DFT results

Calculations on Mg<sub>2</sub>FeOsO<sub>6</sub> (R3, No. 146) with r²SCAN+U yield a volume of the conventional unit cell (hexagonal axes) of 309.9 Å³, a number of formula units Z of 3 and a volume per atom of 10.33 Å³.

Calculations on Ta3WB4 (Amm2) with r2SCAN yield a volume of the conventional unit cell of 175.7 Å³ and a number of atoms in the cell of 16.

Calculations on Ti<sub>2</sub>N<sub>2</sub>O (Fmmm, No. 69) with PBEsol (remark: doubtful: it relaxed to a cell whose proportions differ from the given one's by over 8%) yield a unit cell volume (20 atoms) of 278.5 Å³ and a volume per atom of 13.92 Å³.

With r2SCAN, we obtain for Mg<sub>2</sub>HgZn<sub>2</sub>Te<sub>5</sub> (Imm2, No. 44) a cell volume of 638.5 Å³ and a number of formula units Z of 2.